DFT results

LAK gives Al2CuW [P4/mmm, No. 123] a unit-cell volume (Z = 1) of 56.87 Å³.
PBEsol gives InB6N4As3 [Imm2] a unit-cell volume of 284.8 Å³ and a number of formula units Z of 2.
HSE06 predicts that Al4GaSb5 [Imm2, No. 44] has a unit-cell volume (20 atoms) of 586.0 Å³ and a volume per atom of 29.30 Å³.
r²SCAN+rVV10 gives GaZnSc [P63mc, No. 186] a volume of the unit cell (6 atoms) of 103.0 Å³.
PET-OMAD-S (machine-learned potential) gives AgW3 [P2/m, No. 10] a volume of the conventional unit cell (Z = 2) of 127.0 Å³ and a volume per atom of 15.87 Å³.
r2SCAN predicts that TaNb2W13 [Amm2] has a cell volume V of 520.9 Å³ and a number of formula units Z of 2.
PBE gives Tl2As2HfS6 [P-3, No. 147] a unit cell volume of 293.7 Å³ and a number of formula units Z of 1.
r2SCAN predicts that Zr4N5 [Cmcm, No. 63] has a cell volume of 442.4 Å³ and a number of formula units Z of 4.
GFN1-xTB (tight binding) gives In4NPAs2 [P-4m2, No. 115] a conventional cell volume of 193.7 Å³ and a number of formula units Z of 1.
r2SCAN predicts that PdNa2C2 [P-3m1, No. 164] has a unit-cell volume of 89.05 Å³ and a number of formula units Z of 1.
r2SCAN gives CaYPS [R3m] a cell volume V (hexagonal axes) of 280.1 Å³ and a number of formula units Z of 3.
HSE06 gives SrPb2S3 [Immm, No. 71] a unit cell volume (Z = 2) of 323.2 Å³ and a volume per atom of 26.94 Å³.
GFN1-xTB (tight binding) predicts that GeSi3C6 [R3m, No. 160] has a unit-cell volume (hexagonal axes) of 319.6 Å³, a number of formula units Z of 3 and a volume per atom of 10.65 Å³.
AM05 predicts that PdNiZrSi2 [I-4m2, No. 119] has a unit-cell volume (Z = 2) of 144.8 Å³.
PET-MAD-S 1.6 (machine-learned potential) gives spinel CdIn2O4 [Fd-3m] a conventional cell volume of 776.9 Å³ and a number of formula units Z of 8.
r2SCAN gives TiW [Pm-3m] a unit-cell volume of 31.82 Å³ and a number of atoms in the cell of 2.